Calculated properties

| crystal | space group | method | reflectance (λ = 450 nm) [%] | reflectance (λ = 550 nm) [%] | reflectance (λ = 633 nm) [%] | reflectance (λ = 650 nm) [%] |
|---|---|---|---|---|---|---|
| tetragonal Ba2ZnSn7 | P-4m2 | DFT (r2SCAN) | 64 | 61 | 63 | 63 |
| tetragonal CaLa3Si8 | P-4m2 | DFT (r2SCAN) | 46 | 53 | 57 | 57 |
| orthorhombic Nb14WPd | Cmmm | DFT (r2SCAN) | 56 | 62 | 65 | 65 |
| orthorhombic WNi2Rh3 | Cmmm | DFT (r2SCAN) | 66 | 66 | 67 | 67 |
| tetragonal LiSr2Pd4As3 | P-4m2 | DFT (r2SCAN) | 36 | 47 | 45 | 45 |
| LaPd4B | P6/mmm | DFT (r2SCAN) | 52 | 58 | 55 | 55 |
| monoclinic La3Rh2Al4 | C2/m | DFT (r2SCAN) | 50 | 54 | 57 | 58 |
| orthorhombic LaIrAl | Pnma | DFT (r2SCAN) | 53 | 51 | 49 | 49 |